Computed values

Rb2KRuOF5 (space group I4mm)
functional: DFT-r2SCAN
E_form: -2.50 eV/atom

Mg4TaPd5 (space group P4/mmm)
functional: DFT-r2SCAN
E_form: -0.61 eV/atom

orthorhombic perovskite AgNbO3 (space group Pbcm)
functional: DFT-r2SCAN
E_form: -2.08 eV/atom

Ca4GdO(BO3)3 (space group Cm)
functional: DFT (LDA)
E_form: -3.31 eV/atom

Pd6Au5Ge (space group Immm)
functional: DFT-r2SCAN
E_form: -0.22 eV/atom

Cs2MgSnCl6 (space group Fm-3m)
functional: DFT-PBEsol
E_form: -1.76 eV/atom

NbWIr2 (space group Pmmm)
functional: DFT-r2SCAN
E_form: -0.44 eV/atom

In3GaBi4 (space group P-43m)
functional: DFT-HSE06
remark: doubtful: it includes the strain energy of another functional's geometry
E_form: -0.05 eV/atom

SnGeTa2O6 (space group C2)
functional: mBEEF
E_form: -2.25 eV/atom

RbK2LiPb4 (space group Cmcm)
functional: DFT-r2SCAN
E_form: -0.38 eV/atom

Ti2GaO (space group P63/mmc)
functional: DFT-r2SCAN
E_form: -1.60 eV/atom

IrZn15Sn16Sb32 (space group P-4)
functional: HSEsol
E_form: -0.07 eV/atom

Ca3GdTi4O12 (space group Pm)
functional: r²SCAN+U
E_form: -3.48 eV/atom

La2RhPd (space group P4/mmm)
functional: DFT-HSE06
remark: doubtful: it includes the strain energy of another functional's geometry
E_form: -0.85 eV/atom

K2AgIn3Se6 (space group C2/c)
functional: MS2
E_form: -0.76 eV/atom

In4SnSb2Se (space group I-42m)
functional: SCAN+rVV10
remark: doubtful: it includes the strain energy of another functional's geometry
E_form: -0.21 eV/atom

C16H19BrFeO3 (space group P21)
functional: r²SCAN+rVV10
E_form: -0.14 eV/atom

In2CF2 (space group P-3m1)
functional: DFT (LDA)
E_form: -0.91 eV/atom

MgFe3Al2 (space group P-3m1), NSP calculation
functional: DFT-r2SCAN
E_form: 0.40 eV/atom

AgFeSb (space group P4/nmm)
functional: DFT-HSE06
E_form: 0.02 eV/atom

CaAuGe2 (space group Cmcm)
functional: DFT-PBEsol
E_form: -0.51 eV/atom

Sr2AgSb (space group R-3m)
functional: DFT-PBEsol
E_form: -0.70 eV/atom

Li2ZnGe (space group F-43m)
functional: rev-vdW-DF2
E_form: -0.34 eV/atom

α-La2S3
functional: DFT-r2SCAN
E_form: -2.52 eV/atom
measured: formation enthalpy -1184.1 kJ/mol (rhomb, 298 K)

CuGaZrS3 (space group Cmcm)
functional: DFT-r2SCAN
E_form: -1.03 eV/atom

Rh2Si (space group Pnma)
functional: AM05
E_form: -0.80 eV/atom

KTlPb2Br6 (space group R3)
functional: PET-OMAD-S (machine-learned potential)
E_form: -1.16 eV/atom

IrPtGa3 (space group P-4c2)
functional: DFT-r2SCAN
E_form: -0.55 eV/atom

Ca7Cu8NiO16 (space group Amm2)
functional: r²SCAN+U
E_form: -1.88 eV/atom

Sr2GaWO6 (space group P21/c)
functional: r²SCAN+U
E_form: -2.71 eV/atom

AuAsO2 (space group P21/m)
functional: optB88-vdW
E_form: -0.68 eV/atom

Tl3U2NpTe6 (space group C2/m)
functional: r²SCAN+rVV10
E_form: -0.90 eV/atom